Tl3Cr2SbSe6 (space group C2/m)
functional: r2SCAN+rVV10
quadrupole coupling size (Sb): 22.0 MHz
highest NQR line (Sb): 6.39 MHz